Computed values

Crystal & Space group & Theory & Result \\
\hline
CaMgO$_{4}$ & No. 14 & SevenNet-l3i5 (machine-learned potential) & cell volume (Z = 2) 137.2 Å³ \\
BaAu2O2 & I41/amd & r2SCAN & unit cell volume 382.8 Å³; number of atoms in the cell 20; volume per atom 19.14 Å³ \\
cubic CsSnCl$_{3}$ & No. 221 & PET-OMat-S (machine-learned potential) & unit cell volume 179.0 Å³; number of atoms in the cell 5 \\
Ti$_{3}$SnO$_{8}$ & No. 215 & PBEsol & volume of the conventional unit cell 116.3 Å³; number of atoms in the cell 12 \\
AgCuAu$_{2}$ & No. 25 & PET-OMAD-S (machine-learned potential) & unit cell volume 62.54 Å³; number of atoms in the cell 4 \\
cubic CsEuCl$_{3}$ & - & r2SCAN+rVV10 & unit cell volume 173.8 Å³; number of formula units Z 1 \\
tenorite (CuO) & - & HSE06 & unit-cell volume (8 atoms) 86.72 Å³ \\
Ti$_{7}$Co & No. 229 & r2SCAN & unit cell volume (16 atoms) 253.6 Å³; volume per atom 15.85 Å³ \\
ScPtAl & No. 189 & r2SCAN & unit cell volume 157.6 Å³; number of formula units Z 3; volume per atom 17.51 Å³ \\
ordered Ga$_{0.5}$Al$_{0.5}$Sb & No. 160 & LDA & cell volume V (hexagonal axes) 336.6 Å³; number of atoms in the cell 12 \\
VMoO5 & P4/n & r2SCAN+rVV10 & cell volume V 178.4 Å³; number of formula units Z 2 \\
MoRu$_{5}$Si$_{4}$ & No. 123 & PBEsol & conventional cell volume (Z = 1) 127.0 Å³ \\